DFT results

compound & space group & system & theory & remark & result \\
\hline
RuCuCa₂O₆ & P2₁/c & - & DFT-r2SCAN & - & nearest neighbours (Ru–O) 1.94 Å; nearest neighbours (Cu–O) 1.99 Å; nearest neighbours (Ca–O) 2.29 Å \\
NaCa2InF8 & Pmmm & - & r2SCAN shifted to the HSE06 gap & - & refractive index at long wavelengths 1.47; electronic permittivity 2.16; refractive index at 589 nm 1.48; birefringence at long wavelengths 0.016; birefringence at 589 nm 0.016; Abbe number 86 \\
PaOBr₃ & C2/m & - & r2SCAN+rVV10 & - & vibrational free energy (50 K) 29 meV/atom; vibrational free energy (100 K) 22 meV/atom; vibrational free energy (200 K) -5 meV/atom; vibrational free energy (298 K) -42 meV/atom; vibrational free energy (600 K) -199 meV/atom; vibrational free energy (1000 K) -466 meV/atom \\
Ba3Zn2In4 & C2/m & - & DFT-r2SCAN & - & unscreened plasma energy of free electrons 1.83 eV; least unscreened plasma energy over polarisations 1.48 eV; lowest plasmon 10.34 eV; plasmonic quality −ε1/ε2 at 633 nm 0.22; sunlight absorbed by an opaque piece 42 %; daylight through a 10 nm film 27 % \\
Cs₂B₁₂H₁₂ & Fm-3 & - & DFT-r2SCAN & - & shear modulus 5.0 GPa; Young's modulus 13.0 GPa; Poisson ratio 0.30; density 1.89 g/cm³; hydrostatic bulk modulus 10.6 GPa; universal anisotropy index 0.18 \\
GaNi₂S₃ & Cc & - & r2SCAN+U and PBEsol+U & - & elastic constant (C44) 25.5 GPa; elastic constant (C55) 28.8 GPa; elastic constant (C66) 28.2 GPa; elastic constant (C15) 13.0 GPa; elastic constant (C25) -12.7 GPa; elastic constant (C35) -7.8 GPa \\
Hf₂ON₂ & P1 & Hf self-interstitial (Hfᵢ) & r2SCAN with HSE06 band edges & further charges may be stable & transition level above valence band (+1/0) 2.88 eV; transition level below conduction band (+1/0) 0.28 eV; transition level above valence band (0/-2) 3.12 eV; transition level below conduction band (0/-2) 0.05 eV \\
CsCdCmTe₃ & Cmcm & - & r2SCAN+rVV10 & - & field gradient Vzz (Cs) 2.55 ×10²¹ V/m²; field gradient's asymmetry (Cs) 0.34; quadrupole coupling size (Cs) 0.211 MHz; highest NQR line (Cs) 0.045 MHz; field gradient Vzz (Cd) -5.43 ×10²¹ V/m²; field gradient's asymmetry (Cd) 0.31 \\
InGa3N4 & P-43m & In on Ga's site, in equilibrium with the phases into which the crystal would decompose & r2SCAN with HSE06 band edges & - & formation energy with Fermi level at valence band top (charge 0) 0.16 eV \\
Ti₂HfSi₂(101) surface & P4/mbm & 10.5 Å film & DFT-HSE06 & - & computed band gap 0.00 eV \\
CrScN₂ & R-3m & - & DFT-r2SCAN & - & mean Bader basin volume (Sc) 8.2 Å³; mean Bader basin volume (Cr) 8.1 Å³; mean Bader basin volume (N) 11.8 Å³ \\
InAgPdAu & Pmmm & - & DFT-PBEsol & - & transverse speed of sound in a polycrystal 1.614 km/s; elastic Debye temperature 211.4 K \\
YScO₃/La₀.₅Y₀.₅ScO₃ on YScO₃(001) & - & - & a dielectric-dependent hybrid with spin–orbit coupling & this method failed a lab check: barrier for electrons & electron barrier from the first layer into the second -0.322 eV \\
Cu₂Ba₂TeSF₂ & P4mm & hole transport & r2SCAN with spin–orbit coupling & - & Seebeck coefficient at 600 K (doping 1e+18 per cm³) 621 μV/K; Seebeck coefficient at 600 K (doping 1e+19 per cm³) 424 μV/K; Seebeck coefficient at 600 K (doping 1e+20 per cm³) 235 μV/K; Seebeck coefficient at 600 K (doping 1e+21 per cm³) 99 μV/K \\
RhZrMg₂ & P4mm & - & DFT-r2SCAN & - & bulk modulus 68 GPa \\
WMoSe4 & P-6m2 & electrons & r2SCAN with spin–orbit coupling & The undoped crystal's own electrons and holes change the coefficient by 10 μV/K or more up to 10¹⁸ per cm³ at 900 K, and the second set's often at heavier doping and lower temperature too. Those values hang on the gap, and on giving electrons and holes the same relaxation time. r2SCAN usually makes a gap too narrow. HSE06 gives these bands a gap of 1.30 eV & highest power factor over relaxation time (300 K) 24 ×10¹⁰ W/(m K² s); highest power factor over relaxation time (600 K) 54 ×10¹⁰ W/(m K² s); highest power factor over relaxation time (900 K) 73 ×10¹⁰ W/(m K² s) \\